DFT results

Hf4NaN5 [Immm, #71]
functional: r2SCAN meta-GGA
density: 11.48 g/cm³
energy above competing phases: 30 meV/atom
cohesive energy: 6.83 eV/atom
states at Fermi level: 0.17 per eV per atom

strontium magnesium molybdate [I4/m, #87]
functional: r2SCAN meta-GGA
density: 5.30 g/cm³
energy above competing phases: -37 meV/atom
cohesive energy: 5.69 eV/atom

Zr2PO2 [P-3m1, #164]
functional: r2SCAN meta-GGA
density: 5.72 g/cm³
energy above competing phases: 229 meV/atom
cohesive energy: 6.73 eV/atom
states at Fermi level: 0.29 per eV per atom

ThHS [I4/mmm]
functional: r²SCAN+rVV10
density: 8.09 g/cm³
energy above competing phases: 169 meV/atom
cohesive energy: 5.31 eV/atom
states at Fermi level: 0.24 per eV per atom

Ir2CoMn [P4/mmm, #123]
functional: r2SCAN meta-GGA
density: 15.63 g/cm³
energy above competing phases: 96 meV/atom
cohesive energy: 5.70 eV/atom
states at Fermi level: 0.74 per eV per atom

glassy Si25.7Al11O53.8N9.5
functional: r²SCAN+rVV10
remark: a learned potential made the glass
density: 2.61 g/cm³

CdPb4Se5 [I4/m, #87]
functional: HSE06 hybrid DFT
density: 7.868 g/cm³
mean distance to the nearest neighbour: 2.922 Å
lattice constant a: 9.592 Å
lattice constant c: 6.129 Å
mean distance from the Se site to its 6 nearest neighbours: 3.046 Å

copper(I) dichromate [Fdd2, #43]
functional: r²SCAN+U
density: 4.25 g/cm³

AgAlO2 [P63/mmc]
functional: r²SCAN+rVV10
density: 6.35 g/cm³
energy above competing phases: -59 meV/atom
cohesive energy: 5.38 eV/atom

Ga3In5Tl3AuCs8 [P63, #173]
functional: r²SCAN+rVV10
density: 5.42 g/cm³
energy above competing phases: 26 meV/atom
cohesive energy: 2.24 eV/atom

Mo3OS5 [Cmc21]
functional: r2SCAN meta-GGA
density: 4.69 g/cm³
energy above competing phases: 46 meV/atom
cohesive energy: 4.95 eV/atom

Al7GaLa8O24 [R-3, #148]
functional: HSE06 hybrid DFT
density: 6.65 g/cm³
energy above competing phases: 5 meV/atom